Simulation summary

ordered FeSe1.5S0.5 (space group Pc)
functional: r²SCAN+rVV10
shear modulus: 110 GPa
E: 261 GPa

dysprosium iron carbide Dy2Fe17C3 (space group R-3m)
functional: r²SCAN
shear modulus: 82 GPa
E: 210 GPa

SrHfO3 (space group R-3)
functional: r²SCAN
shear modulus: 54 GPa
E: 143 GPa
experiment: SrHfO3 (orthorhombic perovskite, Pnma): shear modulus 87.9 GPa (ceramic, 298 K, 91% dense, ultrasonic pulse-echo); SrHfO3 (perovskite, Pnma): Young's modulus 194 GPa

Ni2HfGa (space group P63/mmc)
functional: r²SCAN
shear modulus: 77.7 GPa
E: 203 GPa
transverse contraction ratio: 0.31
ρ: 10.8 g cm⁻³
bulk modulus (K): 174 GPa
universal elastic anisotropy index: 0.07